Computed values

| Crystal | Symmetry | Functional | Result |
|---|---|---|---|
| Sr6Ga5N | R-3c | DFT (r2SCAN) | V_zz(Sr) -5.64 ×10²¹ V/m²; strontium electric field gradient (EFG) asymmetry parameter 0.46; Sr NQCC (absolute value) 41.6 MHz; position of the highest-frequency peak in the strontium NQR spectrum 6.81 MHz; V_zz(N) 0.56 ×10²¹ V/m²; nitrogen electric field gradient (EFG) asymmetry parameter 0.00 |
| ZnAg₂KF₅ | Immm, #71 | DFT (r2SCAN) | V_zz(Zn) 0.54 ×10²¹ V/m²; zinc electric field gradient (EFG) asymmetry parameter 0.30; Zn NQCC (absolute value) 1.58 MHz; position of the highest-frequency peak in the zinc NQR spectrum 0.465 MHz |
| ordered Cs₀.₅Rb₁.₅OsO₄ | P-3m1, #164 | DFT (r2SCAN) | V_zz(Cs) -18.4 ×10²¹ V/m²; cesium electric field gradient (EFG) asymmetry parameter 0.01; Cs NQCC (absolute value) 1.53 MHz; position of the highest-frequency peak in the cesium NQR spectrum 0.327 MHz |
| ZnAu₂RhBa₈ | P2/m, #10 | DFT (r2SCAN) | V_zz(Zn) -1.74 ×10²¹ V/m²; Zn NQCC (absolute value) 5.14 MHz; position of the highest-frequency peak in the zinc NQR spectrum 1.46 MHz |
| Co₂PbRbBr₈ | R-3, #148 | r2SCAN+U+rVV10 | V_zz(Rb) 0.27 ×10²¹ V/m²; rubidium electric field gradient (EFG) asymmetry parameter 0.16; Rb NQCC (absolute value) 0.879 MHz; position of the highest-frequency peak in the rubidium NQR spectrum 0.442 MHz; V_zz(Pb) -1.04 ×10²¹ V/m²; lead electric field gradient (EFG) asymmetry parameter 0.12 |
| Zr₅GeSb₂ | I4/mcm, #140 | DFT (r2SCAN) | V_zz(Ge) 11.7 ×10²¹ V/m²; germanium electric field gradient (EFG) asymmetry parameter 0.00; Ge NQCC (absolute value) 55.5 MHz; position of the highest-frequency peak in the germanium NQR spectrum 9.25 MHz; V_zz(Sb) 12.5 ×10²¹ V/m²; antimony electric field gradient (EFG) asymmetry parameter 0.88 |
| NaRb₂Br₃ | C2/c, #15 | r2SCAN+rVV10 | V_zz(Rb) -1.33 ×10²¹ V/m²; rubidium electric field gradient (EFG) asymmetry parameter 0.98; Rb NQCC (absolute value) 4.28 MHz; position of the highest-frequency peak in the rubidium NQR spectrum 2.46 MHz; V_zz(Na) 0.41 ×10²¹ V/m²; sodium electric field gradient (EFG) asymmetry parameter 0.89 |
| C₂₇H₂₆O₅S | P1, #1 | r2SCAN+rVV10 | V_zz(S) -26.3 ×10²¹ V/m²; sulfur electric field gradient (EFG) asymmetry parameter 0.59; S NQCC (absolute value) 44.1 MHz; position of the highest-frequency peak in the sulfur NQR spectrum 23.3 MHz |